Simulation summary

crystal & space group & case & functional & lowest optical phonon at the zone centre (negative if imaginary) [cm⁻¹] \\
\hline
Hf8CN & Fm-3m & on the lattice of Ti8CN & SevenNet-l3i5 (machine-learned potential) & 16.36 \\
tetragonal Ba$_{2}$Hg & I4/mmm & - & rev-vdW-DF2 & 57.71 \\